DFT results

compound & space group & functional & remark & result \\
\hline
Ti2Co & I4/mcm, tetragonal & DFT-PBEsol & - & unit cell volume 172.1 Å³; number of atoms in the cell 12 \\
ScPoBr & Pmmn & r2SCAN+rVV10 & - & unit cell volume (6 atoms) 190.0 Å³ \\
ZrV5CN5 & P3m1 & DFT-PBEsol & - & unit cell volume (Z = 1) 107.7 Å³ \\
BiNS2F6 & Cmmm & SevenNet-0+D3(BJ) (machine-learned potential) & doubtful: it relaxed to a cell whose proportions differ from the given one's by over 8% & unit cell volume 317.7 Å³; number of formula units Z 2 \\
NbW2MoTe8 & Pmm2, orthorhombic & rev-vdW-DF2 & - & unit cell volume 310.4 Å³; number of atoms in the cell 12 \\
ScBN2 & P3m1, trigonal & r2SCAN+rVV10 & - & unit cell volume 115.7 Å³; number of formula units Z 3 \\
kagome FeGe & - & optB88-vdW & - & unit cell volume 86.28 Å³; number of formula units Z 3 \\
Ga3AlSbN3 & Pm, monoclinic & MACE-MPA-0 (machine-learned potential) & - & unit cell volume 128.7 Å³; number of atoms in the cell 8 \\
PdNiSn4 & P4/mmm, tetragonal & DFT-PBEsol & - & unit cell volume 126.5 Å³; number of atoms in the cell 6 \\
RbNi3AlO8 & Cm, monoclinic & r2SCAN+rVV10 & - & unit cell volume (26 atoms) 258.4 Å³ \\
IrO2 & Pbcn & DFT-PBEsol & - & unit cell volume 124.7 Å³; number of formula units Z 4 \\
PrNiGe & Pnma, orthorhombic & DFT (r2SCAN) & - & unit cell volume (12 atoms) 232.7 Å³; volume per atom 19.39 Å³ \\
MgCdZn4Se6 & Cm & DFT-PBEsol & - & unit cell volume (24 atoms) 574.7 Å³; volume per atom 23.95 Å³ \\
W2CSi & P-6m2, hexagonal & DFT (r2SCAN) & - & unit cell volume (Z = 1) 50.19 Å³; volume per atom 12.55 Å³ \\
Ba9Ga4 & I4/m, tetragonal & MACE-MPA-0 (machine-learned potential) & - & unit cell volume 1108 Å³; number of atoms in the cell 26 \\
NbGe5 & P4/mmm, tetragonal & DFT (r2SCAN) & - & unit cell volume (Z = 1) 113.8 Å³ \\
Sr2SbI & R-3m, rhombohedral & DFT-PBEsol & - & unit cell volume (hexagonal axes) 461.4 Å³; number of formula units Z 3 \\
LuCuSb2 & P4/nmm & DFT-PBEsol & - & unit cell volume 169.1 Å³; number of formula units Z 2; volume per atom 21.14 Å³ \\
CdSn2HgSe4 & P2/m & PET-OMat-S (machine-learned potential) & - & unit cell volume 207.5 Å³; number of formula units Z 1; volume per atom 25.94 Å³ \\
ScCuSi & P63/mmc, hexagonal & DFT (r2SCAN) & - & unit cell volume (6 atoms) 95.34 Å³ \\
WRuSi2 & P-6m2, hexagonal & SCAN & - & unit cell volume 56.59 Å³; number of atoms in the cell 4 \\
CsRb3S2 & P-4m2 & DFT (r2SCAN) & - & unit cell volume (6 atoms) 244.3 Å³ \\
SrNi2Sb2 & I4/mmm & HSE12 & - & unit cell volume (10 atoms) 207.6 Å³ \\
GaTiF6 & P-1, triclinic & r2SCAN+U & - & unit cell volume 100.2 Å³; number of formula units Z 1 \\